Calculated properties

compound  symmetry  system  method  remark  result
orthorhombic La₂CaO₄  No. 62  p-type carriers  r2SCAN with spin–orbit coupling  -  Seebeck coefficient α for a doping density of 1e+18/cm³ at 900 K 762 μV/K; Seebeck coefficient α for a doping density of 1e+19/cm³ at 900 K 564 μV/K; Seebeck coefficient α for a doping density of 1e+20/cm³ at 900 K 366 μV/K; Seebeck coefficient α for a doping density of 1e+21/cm³ at 900 K 175 μV/K
NdAlO3  R-3c  holes  r2SCAN with spin–orbit coupling  -  Seebeck coefficient α for a doping density of 1e+18/cm³ at 900 K 866 μV/K; Seebeck coefficient α for a doping density of 1e+19/cm³ at 900 K 668 μV/K; Seebeck coefficient α for a doping density of 1e+20/cm³ at 900 K 470 μV/K; Seebeck coefficient α for a doping density of 1e+21/cm³ at 900 K 275 μV/K
orthorhombic Cu₂SrGeSe₄  No. 40  CB electrons  HSE06 with spin–orbit coupling  -  Seebeck coefficient α for a doping density of 1e+18/cm³ at 900 K -639 μV/K; Seebeck coefficient α for a doping density of 1e+19/cm³ at 900 K -441 μV/K; Seebeck coefficient α for a doping density of 1e+20/cm³ at 900 K -248 μV/K; Seebeck coefficient α for a doping density of 1e+21/cm³ at 900 K -79 μV/K
Ge5Te4S  Imm2  holes  r2SCAN with spin–orbit coupling  The undoped crystal's own electrons and holes change the coefficient by 10 μV/K or more up to 10¹⁹ per cm³ at 600 K and up to 10¹⁹ at 900 K, and the second set's often at heavier doping and lower temperature too. Those values hang on the gap, and on giving electrons and holes the same relaxation time. r2SCAN usually makes a gap too narrow. HSE06 gives these bands a gap of 0.47 eV  Seebeck coefficient α for a doping density of 1e+18/cm³ at 900 K 113 μV/K; Seebeck coefficient α for a doping density of 1e+19/cm³ at 900 K 187 μV/K; Seebeck coefficient α for a doping density of 1e+20/cm³ at 900 K 222 μV/K; Seebeck coefficient α for a doping density of 1e+21/cm³ at 900 K 104 μV/K
ZrC5H5Br3  P-1  electrons  r2SCAN with spin–orbit coupling  The electrons are so heavy that they may hop rather than move in bands, which the calculation assumes  Seebeck coefficient α for a doping density of 1e+18/cm³ at 900 K -790 μV/K; Seebeck coefficient α for a doping density of 1e+19/cm³ at 900 K -592 μV/K; Seebeck coefficient α for a doping density of 1e+20/cm³ at 900 K -392 μV/K; Seebeck coefficient α for a doping density of 1e+21/cm³ at 900 K -187 μV/K
monoclinic Zn(NO₃)₂·2H₂O  No. 14  CB electrons  HSE06 with spin–orbit coupling  The electrons are so heavy that they may hop rather than move in bands, which the calculation assumes  Seebeck coefficient α for a doping density of 1e+18/cm³ at 900 K -821 μV/K; Seebeck coefficient α for a doping density of 1e+19/cm³ at 900 K -622 μV/K; Seebeck coefficient α for a doping density of 1e+20/cm³ at 900 K -424 μV/K; Seebeck coefficient α for a doping density of 1e+21/cm³ at 900 K -223 μV/K
tetragonal InNi₂Zr₂Sb  No. 122  p-type carriers  r2SCAN with spin–orbit coupling  The undoped crystal's own electrons and holes change the coefficient by 10 μV/K or more up to 10¹⁹ per cm³ at 600 K and up to 10²⁰ at 900 K, and the second set's often at heavier doping and lower temperature too. Those values, of which some even have their sign reversed, hang on the gap, and on giving electrons and holes the same relaxation time. HSE06 gives these bands a gap of 0.58 eV  Seebeck coefficient α for a doping density of 1e+18/cm³ at 900 K -198 μV/K; Seebeck coefficient α for a doping density of 1e+19/cm³ at 900 K -91 μV/K; Seebeck coefficient α for a doping density of 1e+20/cm³ at 900 K 342 μV/K; Seebeck coefficient α for a doping density of 1e+21/cm³ at 900 K 210 μV/K
trigonal AlZnAgF₆  No. 163  CB electrons  r2SCAN with spin–orbit coupling  -  Seebeck coefficient α for a doping density of 1e+18/cm³ at 900 K -558 μV/K; Seebeck coefficient α for a doping density of 1e+19/cm³ at 900 K -361 μV/K; Seebeck coefficient α for a doping density of 1e+20/cm³ at 900 K -178 μV/K
orthorhombic PdBa₂H₄  No. 62  p-type carriers  HSE06 with spin–orbit coupling  -  Seebeck coefficient α for a doping density of 1e+18/cm³ at 900 K 773 μV/K; Seebeck coefficient α for a doping density of 1e+19/cm³ at 900 K 574 μV/K; Seebeck coefficient α for a doping density of 1e+20/cm³ at 900 K 376 μV/K; Seebeck coefficient α for a doping density of 1e+21/cm³ at 900 K 182 μV/K
triclinic Cd(H₂PO₃)₂·H₂O  No. 2  p-type carriers  r2SCAN with spin–orbit coupling  -  Seebeck coefficient α for a doping density of 1e+18/cm³ at 900 K 832 μV/K; Seebeck coefficient α for a doping density of 1e+19/cm³ at 900 K 634 μV/K; Seebeck coefficient α for a doping density of 1e+20/cm³ at 900 K 436 μV/K; Seebeck coefficient α for a doping density of 1e+21/cm³ at 900 K 241 μV/K
monoclinic LiRbSO₄  No. 14  p-type carriers  HSE06 with spin–orbit coupling  The holes are so heavy that they may hop rather than move in bands, which the calculation assumes  Seebeck coefficient α for a doping density of 1e+18/cm³ at 900 K 869 μV/K; Seebeck coefficient α for a doping density of 1e+19/cm³ at 900 K 671 μV/K; Seebeck coefficient α for a doping density of 1e+20/cm³ at 900 K 473 μV/K; Seebeck coefficient α for a doping density of 1e+21/cm³ at 900 K 275 μV/K
monoclinic BaC₂S₂O₆F₆  No. 15  CB electrons  r2SCAN with spin–orbit coupling  -  Seebeck coefficient α for a doping density of 1e+18/cm³ at 900 K -762 μV/K; Seebeck coefficient α for a doping density of 1e+19/cm³ at 900 K -564 μV/K; Seebeck coefficient α for a doping density of 1e+20/cm³ at 900 K -365 μV/K; Seebeck coefficient α for a doping density of 1e+21/cm³ at 900 K -164 μV/K
orthorhombic KNOF₂  No. 62  p-type carriers  r2SCAN with spin–orbit coupling  The holes are so heavy that they may hop rather than move in bands, which the calculation assumes  Seebeck coefficient α for a doping density of 1e+18/cm³ at 900 K 907 μV/K; Seebeck coefficient α for a doping density of 1e+19/cm³ at 900 K 709 μV/K; Seebeck coefficient α for a doping density of 1e+20/cm³ at 900 K 510 μV/K; Seebeck coefficient α for a doping density of 1e+21/cm³ at 900 K 310 μV/K
monoclinic YKGeS₄  No. 4  CB electrons  HSE06 with spin–orbit coupling  -  Seebeck coefficient α for a doping density of 1e+18/cm³ at 900 K -716 μV/K; Seebeck coefficient α for a doping density of 1e+19/cm³ at 900 K -518 μV/K; Seebeck coefficient α for a doping density of 1e+20/cm³ at 900 K -320 μV/K; Seebeck coefficient α for a doping density of 1e+21/cm³ at 900 K -126 μV/K
alpha-SrSi₂  -  p-type carriers  HSE06 with spin–orbit coupling  -  Seebeck coefficient α for a doping density of 1e+18/cm³ at 900 K 85 μV/K; Seebeck coefficient α for a doping density of 1e+19/cm³ at 900 K 88 μV/K; Seebeck coefficient α for a doping density of 1e+20/cm³ at 900 K 111 μV/K; Seebeck coefficient α for a doping density of 1e+21/cm³ at 900 K 70 μV/K
scheelite-type LuVO4  I41/a  holes  HSE06 with spin–orbit coupling  -  Seebeck coefficient α for a doping density of 1e+18/cm³ at 900 K 853 μV/K; Seebeck coefficient α for a doping density of 1e+19/cm³ at 900 K 655 μV/K; Seebeck coefficient α for a doping density of 1e+20/cm³ at 900 K 457 μV/K; Seebeck coefficient α for a doping density of 1e+21/cm³ at 900 K 259 μV/K
monoclinic ZrNa₂Se₃  No. 12  p-type carriers  HSE06 with spin–orbit coupling  -  Seebeck coefficient α for a doping density of 1e+18/cm³ at 900 K 661 μV/K; Seebeck coefficient α for a doping density of 1e+19/cm³ at 900 K 464 μV/K; Seebeck coefficient α for a doping density of 1e+20/cm³ at 900 K 274 μV/K; Seebeck coefficient α for a doping density of 1e+21/cm³ at 900 K 126 μV/K
orthorhombic Bi₂Sr₂O₇  No. 74  CB electrons  HSE06 with spin–orbit coupling  -  Seebeck coefficient α for a doping density of 1e+18/cm³ at 900 K -488 μV/K; Seebeck coefficient α for a doping density of 1e+19/cm³ at 900 K -292 μV/K; Seebeck coefficient α for a doping density of 1e+20/cm³ at 900 K -122 μV/K
Ba8Bi4OF2  I4/mmm  holes  HSE06 with spin–orbit coupling  -  Seebeck coefficient α for a doping density of 1e+18/cm³ at 900 K 122 μV/K; Seebeck coefficient α for a doping density of 1e+19/cm³ at 900 K 241 μV/K; Seebeck coefficient α for a doping density of 1e+20/cm³ at 900 K 125 μV/K
orthorhombic NbCa₂O₃N  No. 36  p-type carriers  r2SCAN with spin–orbit coupling  The holes are so heavy that they may hop rather than move in bands, which the calculation assumes  Seebeck coefficient α for a doping density of 1e+18/cm³ at 900 K 880 μV/K; Seebeck coefficient α for a doping density of 1e+19/cm³ at 900 K 681 μV/K; Seebeck coefficient α for a doping density of 1e+20/cm³ at 900 K 483 μV/K; Seebeck coefficient α for a doping density of 1e+21/cm³ at 900 K 283 μV/K
tetragonal K₃SeO₄F  No. 140  CB electrons  HSE06 with spin–orbit coupling  -  Seebeck coefficient α for a doping density of 1e+18/cm³ at 900 K -572 μV/K; Seebeck coefficient α for a doping density of 1e+19/cm³ at 900 K -374 μV/K; Seebeck coefficient α for a doping density of 1e+20/cm³ at 900 K -188 μV/K; Seebeck coefficient α for a doping density of 1e+21/cm³ at 900 K -53 μV/K
orthorhombic-I HfO2  Pbca  electrons  HSE06 with spin–orbit coupling  -  Seebeck coefficient α for a doping density of 1e+18/cm³ at 900 K -757 μV/K; Seebeck coefficient α for a doping density of 1e+19/cm³ at 900 K -559 μV/K; Seebeck coefficient α for a doping density of 1e+20/cm³ at 900 K -361 μV/K; Seebeck coefficient α for a doping density of 1e+21/cm³ at 900 K -167 μV/K
orthorhombic PtCuAsS₂  No. 36  p-type carriers  HSE06 with spin–orbit coupling  -  Seebeck coefficient α for a doping density of 1e+18/cm³ at 900 K -1 μV/K; Seebeck coefficient α for a doping density of 1e+19/cm³ at 900 K 200 μV/K; Seebeck coefficient α for a doping density of 1e+20/cm³ at 900 K 187 μV/K; Seebeck coefficient α for a doping density of 1e+21/cm³ at 900 K 105 μV/K
tetragonal SnMgTm  No. 139  CB electrons  HSE06  -  Seebeck coefficient α for a doping density of 1e+18/cm³ at 900 K -1 μV/K; Seebeck coefficient α for a doping density of 1e+19/cm³ at 900 K -1 μV/K; Seebeck coefficient α for a doping density of 1e+20/cm³ at 900 K -1 μV/K; Seebeck coefficient α for a doping density of 1e+21/cm³ at 900 K -2 μV/K
tetragonal ZnLaPO  No. 129  CB electrons  HSE06 with spin–orbit coupling  -  Seebeck coefficient α for a doping density of 1e+18/cm³ at 900 K -501 μV/K; Seebeck coefficient α for a doping density of 1e+19/cm³ at 900 K -306 μV/K; Seebeck coefficient α for a doping density of 1e+20/cm³ at 900 K -139 μV/K
half-Heusler CoTiSb  -  p-type carriers  HSE06 with spin–orbit coupling  -  Seebeck coefficient α for a doping density of 1e+18/cm³ at 900 K 792 μV/K; Seebeck coefficient α for a doping density of 1e+19/cm³ at 900 K 610 μV/K; Seebeck coefficient α for a doping density of 1e+20/cm³ at 900 K 413 μV/K; Seebeck coefficient α for a doping density of 1e+21/cm³ at 900 K 228 μV/K
rhombohedral ZnAgF₃  No. 167  p-type carriers  HSE06 with spin–orbit coupling  The holes are so heavy that they may hop rather than move in bands, which the calculation assumes  Seebeck coefficient α for a doping density of 1e+18/cm³ at 900 K 948 μV/K; Seebeck coefficient α for a doping density of 1e+19/cm³ at 900 K 750 μV/K; Seebeck coefficient α for a doping density of 1e+20/cm³ at 900 K 551 μV/K; Seebeck coefficient α for a doping density of 1e+21/cm³ at 900 K 352 μV/K
orthorhombic Ga₂Sr₃N₄  No. 52  CB electrons  HSE06 with spin–orbit coupling  -  Seebeck coefficient α for a doping density of 1e+18/cm³ at 900 K -472 μV/K; Seebeck coefficient α for a doping density of 1e+19/cm³ at 900 K -278 μV/K; Seebeck coefficient α for a doping density of 1e+20/cm³ at 900 K -111 μV/K
cubic ScF₃  -  p-type carriers  r2SCAN with spin–orbit coupling  -  Seebeck coefficient α for a doping density of 1e+18/cm³ at 900 K 914 μV/K; Seebeck coefficient α for a doping density of 1e+19/cm³ at 900 K 716 μV/K; Seebeck coefficient α for a doping density of 1e+20/cm³ at 900 K 517 μV/K; Seebeck coefficient α for a doping density of 1e+21/cm³ at 900 K 319 μV/K
Mg3HgSe4  P-43m  holes  r2SCAN with spin–orbit coupling  -  Seebeck coefficient α for a doping density of 1e+18/cm³ at 900 K 757 μV/K; Seebeck coefficient α for a doping density of 1e+19/cm³ at 900 K 559 μV/K; Seebeck coefficient α for a doping density of 1e+20/cm³ at 900 K 363 μV/K; Seebeck coefficient α for a doping density of 1e+21/cm³ at 900 K 182 μV/K
orthorhombic SrYO₄B  No. 62  CB electrons  r2SCAN with spin–orbit coupling  -  Seebeck coefficient α for a doping density of 1e+18/cm³ at 900 K -582 μV/K; Seebeck coefficient α for a doping density of 1e+19/cm³ at 900 K -386 μV/K; Seebeck coefficient α for a doping density of 1e+20/cm³ at 900 K -203 μV/K; Seebeck coefficient α for a doping density of 1e+21/cm³ at 900 K -88 μV/K
ZrCuSiP  P4/nmm  electrons  HSE06 with spin–orbit coupling  -  Seebeck coefficient α for a doping density of 1e+18/cm³ at 900 K -15 μV/K; Seebeck coefficient α for a doping density of 1e+19/cm³ at 900 K -15 μV/K; Seebeck coefficient α for a doping density of 1e+20/cm³ at 900 K -15 μV/K; Seebeck coefficient α for a doping density of 1e+21/cm³ at 900 K -15 μV/K